Simulation summary

Task: estimate the r²SCAN result for Ti2Ga2N (space group P-6m2, hexagonal).
Answer: cell volume (Z = 2) 141.3 Å³

Q: What does r²SCAN+rVV10 give for TaNb3Co4 (space group I4mm, tetragonal)?
A: The cell volume is 223.8 Å³, the number of atoms in the cell is 16 and the volume per atom is 13.99 Å³.

Q: What does r²SCAN+rVV10 give for BiInSe3 (space group Pnma, orthorhombic)?
A: The cell volume is 547.0 Å³ and the number of formula units Z is 4.

Q: What does GGA-PBEsol give for Mg2MnGa3 (space group R-3m, rhombohedral)?
A: The cell volume (hexagonal axes) is 291.6 Å³ and the number of atoms in the cell is 18.

Q: What does GGA-PBEsol give for FeNiB (space group Ima2, orthorhombic)?
A: The cell volume (Z = 4) is 103.7 Å³.

Q: What does r²SCAN give for 1T-titanium disulfide?
A: The cell volume (3 atoms) is 60.60 Å³.

Task: estimate the PET-MAD-S 1.6 (machine-learned potential) result for B2 NaCl (space group Pm-3m).
Answer: cell volume 41.24 Å³, number of formula units Z 1 and volume per atom 20.62 Å³

Task: estimate the GGA-PBE result for ScZn2 (space group I4_1/amd, tetragonal).
Answer: cell volume 417.0 Å³ and number of atoms in the cell 24